Calculated properties

orthorhombic Fe4Sc3Ge4 in Immm, orthorhombic / r²SCAN / convex hull distance ΔE_hull: 27 meV atom⁻¹ / E_coh: 4.70 eV per atom / DOS at the Fermi level: 0.67 per eV per atom / band-structure Sommerfeld coefficient γ_band: 17.3 mJ/(mol K²) / volumetric mass density: 6.16 g/cm³
TiPtNiZn in I-4m2, (100) surface, 3.8 Å film / PBEsol+DMFT / Sommerfeld parameter γ: 6.172 mJ/(mol K²)
orthorhombic CuHf4Si3 in Pmm2, orthorhombic / r²SCAN / convex hull distance ΔE_hull: 45 meV atom⁻¹ / E_coh: 6.14 eV per atom / DOS at the Fermi level: 0.48 per eV per atom / band-structure Sommerfeld coefficient γ_band: 9.04 mJ/(mol K²) / volumetric mass density: 10.51 g/cm³ / SOC-corrected formation energy: -0.723 eV per atom
monoclinic Al3Mn4 in C2/m, monoclinic / r²SCAN / S_vib(50 K): 9.1 J/(mol K) / S_vib(100 K): 47.6 J/(mol K) / S_vib(200 K): 129.5 J/(mol K) / S_vib(298 K): 190.4 J/(mol K) / S_vib(600 K): 305.9 J/(mol K) / S_vib(1000 K): 394.1 J/(mol K)
Y2Ir4CuGe3 in P-4m2 / r²SCAN / convex hull distance ΔE_hull: 49 meV atom⁻¹ / E_coh: 5.98 eV per atom / DOS at the Fermi level: 0.51 per eV per atom / band-structure Sommerfeld coefficient γ_band: 12.1 mJ/(mol K²) / volumetric mass density: 11.69 g/cm³ / SOC-corrected formation energy: -0.736 eV per atom
cubic NbTi3N in Pm-3m, cubic / r²SCAN / convex hull distance ΔE_hull: 67 meV atom⁻¹ / E_coh: 5.86 eV per atom / DOS at the Fermi level: 0.55 per eV per atom / band-structure Sommerfeld coefficient γ_band: 6.45 mJ/(mol K²) / volumetric mass density: 5.75 g/cm³
trigonal ZrHf2C3 in P-3m1, trigonal / r²SCAN / S_vib(50 K): 5.4 J/(mol K) / S_vib(100 K): 27.0 J/(mol K) / S_vib(200 K): 73.2 J/(mol K) / S_vib(298 K): 113.4 J/(mol K) / S_vib(600 K): 202.8 J/(mol K) / S_vib(1000 K): 275.4 J/(mol K)
tetragonal Au2ZrHf in P4mm, tetragonal / r²SCAN / convex hull distance ΔE_hull: 1 meV atom⁻¹ / E_coh: 5.32 eV per atom / DOS at the Fermi level: 0.50 per eV per atom / band-structure Sommerfeld coefficient γ_band: 4.68 mJ/(mol K²) / volumetric mass density: 14.05 g/cm³ / SOC-corrected formation energy: -0.613 eV per atom
Sr2Pt4Si3Sb in P-4m2 / r²SCAN / convex hull distance ΔE_hull: 79 meV atom⁻¹ / E_coh: 5.18 eV per atom / DOS at the Fermi level: 0.40 per eV per atom / band-structure Sommerfeld coefficient γ_band: 9.5 mJ/(mol K²) / volumetric mass density: 9.87 g/cm³ / SOC-corrected formation energy: -0.879 eV per atom
Fe-Ni-B metallic glass (16 at.% Ni and 13 at.% B, balance Fe) / r²SCAN (remark: a learned potential made the glass) / phonon entropy Sph (T = 300 K): 3.22 k_B per atom / phonon zero-point energy: 43.6 meV atom⁻¹
monoclinic IrSc2O5 in C2/c, monoclinic / PET-OMat, harmonic, at constant volume, on a structure that the potential relaxed and DFT didn't / harmonic heat capacity at 298 K by a learned potential: 154.4 J/(mol K)
triclinic Ir8Nb3Ta in P1, triclinic / PBEsol+DMFT / Sommerfeld parameter γ: 21.08 mJ/(mol K²)
monoclinic Sn2Ag8Mg in C2/m, monoclinic / r²SCAN / convex hull distance ΔE_hull: 41 meV atom⁻¹ / E_coh: 2.84 eV per atom / DOS at the Fermi level: 0.26 per eV per atom / band-structure Sommerfeld coefficient γ_band: 6.8 mJ/(mol K²) / volumetric mass density: 9.12 g/cm³ / SOC-corrected formation energy: -0.006 eV per atom
cubic Co3BSn in Pm-3m, cubic, [001]–[110] shear strain: +2.25% / PBEsol+DMFT / Sommerfeld parameter γ: 8.815 mJ/(mol K²)
rhombohedral Bi6O8S in R-3, rhombohedral / r²SCAN / S_vib(50 K): 81 J/(mol K) / S_vib(100 K): 184 J/(mol K) / S_vib(200 K): 348 J/(mol K) / S_vib(298 K): 468 J/(mol K) / S_vib(600 K): 706 J/(mol K) / S_vib(1000 K): 892 J/(mol K)
Sr28In11 in Imm2 / r²SCAN / convex hull distance ΔE_hull: 0.0 meV atom⁻¹ / E_coh: 2.35 eV per atom / DOS at the Fermi level: 0.23 per eV per atom / band-structure Sommerfeld coefficient γ_band: 21.5 mJ/(mol K²) / volumetric mass density: 3.83 g/cm³
LuGaB2O6 in R-3 / GGA-PBEsol / mean clamped-ion dielectric constant: 3.624 / average linear thermal expansion coefficient at 300 K: 4.609 ppm/K / macroscopic Grüneisen parameter at 300 K: 0.879 / CP(T = 300 K): 160.6 J/(mol K) / absolute entropy at 298.15 K: 154.7 J/(mol K) / mean long-wavelength refractive index: 1.904
monoclinic Au4Ag3Cu2 in C2/m, monoclinic / r²SCAN / convex hull distance ΔE_hull: 51 meV atom⁻¹ / E_coh: 3.36 eV per atom / DOS at the Fermi level: 0.26 per eV per atom / band-structure Sommerfeld coefficient γ_band: 5.58 mJ/(mol K²) / volumetric mass density: 14.12 g/cm³ / SOC-corrected formation energy: -0.021 eV per atom
rhombohedral Sr3N2 in R-3, rhombohedral / r²SCAN / convex hull distance ΔE_hull: 49 meV atom⁻¹ / E_coh: 3.62 eV per atom / DOS at the Fermi level: 0.03 per eV per atom / band-structure Sommerfeld coefficient γ_band: 0.35 mJ/(mol K²) / volumetric mass density: 4.05 g/cm³
SiSe2 in P21/c / r2SCAN+rVV10 / CV,m at 50 K: 24.0 J/(mol K) / CV,m at 100 K: 41.1 J/(mol K) / CV,m at 200 K: 58.5 J/(mol K) / CV,m at 298 K: 66.0 J/(mol K) / CV,m at 600 K: 72.3 J/(mol K) / CV,m at 1000 K: 73.8 J/(mol K)
hexagonal Nb3MgSe6 in P6322, hexagonal / r²SCAN / convex hull distance ΔE_hull: 0.0 meV atom⁻¹ / E_coh: 4.76 eV per atom / DOS at the Fermi level: 0.37 per eV per atom / band-structure Sommerfeld coefficient γ_band: 8.8 mJ/(mol K²) / volumetric mass density: 6.00 g/cm³
trigonal Ni2Ra3H12 in P-3m1, trigonal / r²SCAN / convex hull distance ΔE_hull: 35 meV atom⁻¹ / E_coh: 2.80 eV per atom / DOS at the Fermi level: 0.07 per eV per atom / band-structure Sommerfeld coefficient γ_band: 2.9 mJ/(mol K²) / volumetric mass density: 5.84 g/cm³ / SOC-corrected formation energy: -0.349 eV per atom
tetragonal TiAlN2 in P4/mmm, tetragonal / r²SCAN / convex hull distance ΔE_hull: 267 meV atom⁻¹ / E_coh: 5.98 eV per atom / DOS at the Fermi level: 0.25 per eV per atom / band-structure Sommerfeld coefficient γ_band: 2.36 mJ/(mol K²) / volumetric mass density: 4.74 g/cm³
rhombohedral Mn2Cs3Br8 in R-3m, rhombohedral / r2SCAN+U+rVV10 / convex hull distance ΔE_hull: 81 meV atom⁻¹ / DOS at the Fermi level: 0.60 per eV per atom / band-structure Sommerfeld coefficient γ_band: 18.5 mJ/(mol K²) / volumetric mass density: 3.95 g/cm³
tetragonal Al2PdRhLa in P4/nmm, tetragonal / r²SCAN / convex hull distance ΔE_hull: 35 meV atom⁻¹ / E_coh: 5.07 eV per atom / DOS at the Fermi level: 0.50 per eV per atom / band-structure Sommerfeld coefficient γ_band: 5.85 mJ/(mol K²) / volumetric mass density: 6.94 g/cm³
tetragonal Au2RhSc in I4/mmm, tetragonal / r²SCAN / convex hull distance ΔE_hull: 50 meV atom⁻¹ / E_coh: 4.75 eV per atom / DOS at the Fermi level: 0.29 per eV per atom / band-structure Sommerfeld coefficient γ_band: 2.72 mJ/(mol K²) / volumetric mass density: 13.52 g/cm³ / SOC-corrected formation energy: -0.699 eV per atom
cubic Al18Ta2Mg3 in Fd-3m, cubic / r²SCAN / 300 K volume: 17.60 Å3/atom / density at 300 K: 3.78 g/cm³ / bulk modulus K0 in the static approximation: 93 GPa / bulk modulus (0 K): 91 GPa / bulk modulus (300 K): 89 GPa / Cp(300 K): 534 J/(mol K)
trigonal TiLaTeO6 in P312, trigonal / r²SCAN / convex hull distance ΔE_hull: 112 meV atom⁻¹ / E_coh: 5.65 eV per atom / DOS at the Fermi level: 0.18 per eV per atom / band-structure Sommerfeld coefficient γ_band: 3.69 mJ/(mol K²) / volumetric mass density: 5.44 g/cm³ / SOC-corrected formation energy: -2.540 eV per atom
tetragonal Fe4ThYB4 in P4/mmm, tetragonal, double counting: fixed, bands: pbesol, kelvin: 600 / PBEsol+DMFT at 600 K with a fixed double counting / magnetic-ion character at the poorer band edge in DMFT, set to 0 if gapless or if a wide band determines the gap: 0.00 % / electronic heat capacity coefficient by DMFT: 61 mJ/(mol K²)
MgNi2P in Pnma / r²SCAN / S_vib(50 K): 5.6 J/(mol K) / S_vib(100 K): 26.0 J/(mol K) / S_vib(200 K): 69.6 J/(mol K) / S_vib(298 K): 103.2 J/(mol K) / S_vib(600 K): 168.4 J/(mol K) / S_vib(1000 K): 218.4 J/(mol K)
rhombohedral La2TeI2 in R-3m, rhombohedral / r2SCAN+rVV10 / S_vib(50 K): 51.0 J/(mol K) / S_vib(100 K): 114.0 J/(mol K) / S_vib(200 K): 193.0 J/(mol K) / S_vib(298 K): 241.5 J/(mol K) / S_vib(600 K): 327.5 J/(mol K) / S_vib(1000 K): 391.0 J/(mol K)
SrCuCr2O8 in P-1 / r²SCAN / S_vib(50 K): 26 J/(mol K) / S_vib(100 K): 82 J/(mol K) / S_vib(200 K): 182 J/(mol K) / S_vib(298 K): 263 J/(mol K) / S_vib(600 K): 436 J/(mol K) / S_vib(1000 K): 578 J/(mol K)